RbBaVF$_{6}$ [P3m1]
functional: r2SCAN+U
quadrupole coupling size (Ba): 20.1 MHz
highest NQR line (Ba): 10.1 MHz
field gradient Vzz (V): 9.27 ×10²¹ V/m²
field gradient's asymmetry (V): 0.00
quadrupole coupling size (V): 11.6 MHz
highest NQR line (V): 2.50 MHz

LiSc$_{2}$Br$_{6}$ [C2/c]
functional: r2SCAN+rVV10
quadrupole coupling size (Sc): 12.6 MHz
highest NQR line (Sc): 2.57 MHz

NbMoS3 [P21/m]
functional: r²SCAN
quadrupole coupling size (Mo): 5.02 MHz
highest NQR line (Mo): 1.50 MHz

Zr$_{2}$Pd$_{2}$Cu$_{2}$InGa [P$\bar{4}$m2]
functional: r²SCAN
quadrupole coupling size (Cu): 3.09 MHz
highest NQR line (Cu): 1.61 MHz
field gradient Vzz (In): 0.01 ×10²¹ V/m²
field gradient Vzz (Ga): 0.42 ×10²¹ V/m²
field gradient's asymmetry (Ga): 0.00
quadrupole coupling size (Ga): 1.75 MHz

BaMg$_{2}$AgAu [I4mm]
functional: r²SCAN
quadrupole coupling size (Mg): 1.62 MHz
highest NQR line (Mg): 0.456 MHz
field gradient Vzz (Ag): -6.57 ×10²¹ V/m²
field gradient's asymmetry (Ag): 0.00

Zn$_{2}$SbBr [I$\bar{4}$2d]
functional: r2SCAN+rVV10
quadrupole coupling size (Sb): 13.3 MHz
highest NQR line (Sb): 3.98 MHz
field gradient Vzz (Br): 2.99 ×10²¹ V/m²
field gradient's asymmetry (Br): 0.00
quadrupole coupling size (Br): 22.3 MHz
highest NQR line (Br): 11.2 MHz

MnNiIrGa [I$\bar{4}$m2]
functional: r²SCAN
quadrupole coupling size (Ni): 4.18 MHz
highest NQR line (Ni): 2.09 MHz
field gradient Vzz (Ga): -0.09 ×10²¹ V/m²
field gradient's asymmetry (Ga): 0.00

Ga$_{2}$GeTe [I$\bar{4}$2d]
functional: r2SCAN+rVV10
quadrupole coupling size (Ge): 2.73 MHz
highest NQR line (Ge): 0.455 MHz
field gradient Vzz (Te): -2.03 ×10²¹ V/m²
field gradient's asymmetry (Te): 0.00

Hf2ZrNiPd3As4 [Pm]
functional: r²SCAN
quadrupole coupling size (Ni): 16.5 MHz
highest NQR line (Ni): 8.36 MHz

SrNiPdGa [R3m]
functional: r²SCAN
quadrupole coupling size (Ni): 10.6 MHz
highest NQR line (Ni): 5.31 MHz
field gradient Vzz (Pd): 9.16 ×10²¹ V/m²
field gradient's asymmetry (Pd): 0.00
quadrupole coupling size (Pd): 146 MHz
highest NQR line (Pd): 43.9 MHz

HoZrSb [I4/mmm]
functional: r2SCAN+rVV10
quadrupole coupling size (Sb): 27.0 MHz
highest NQR line (Sb): 8.09 MHz

PtAl$_{4}$B [I4$_{1}$/amd]
functional: r²SCAN
quadrupole coupling size (B): 0.230 MHz
highest NQR line (B): 0.115 MHz